Q: What does r2SCAN-L give for RaO10 (#123)?
A: The power reflection coefficient at 589 nm is 28.72 %, the n(589 nm) is 2.950, the k at 589 nm is 0.975, the n(193 nm) is 0.931 and the k at 193 nm is 0.273.